La2ScPd4Al3 (P-4m2) was studied in DFT (r2SCAN), where its mean Bader effective charge QB of La equals 1.51 e, its mean Bader effective charge QB of Sc equals 1.45 e, its mean Bader effective charge QB of Pd equals -2.04 e and its mean Bader effective charge QB of Al equals 1.22 e.